Computed values

Task: estimate the PET-OMat-S (machine-learned potential) result for monoclinic Si5C3SnGe in Cm, no. 8.
Answer: cell volume (20 atoms) 301.6 Å³